| Compound | Theory | Result |
|---|---|---|
| P42/mnm RuO2(110) on I41md NbAs(001) | r2SCAN+rVV10 | shortest interatomic distance across the interface 1.84 Å |
| CoS$_{2}$(100)/AlGaAs$_{2}$(001) [zincblende (100)] stack | r2SCAN+rVV10 | shortest interatomic distance across the interface 2.49 Å; interface dipole barrier 0.174 eV |
| SrAl$_{4}$O$_{7}$(001)/PbPo(110) stack | r2SCAN+rVV10 | shortest interatomic distance across the interface 2.29 Å |
| Pm-3m FeNi3(110) on Fm-3m NiO(100) | r2SCAN+rVV10 | shortest interatomic distance across the interface 1.98 Å; interface dipole barrier 0.38 eV |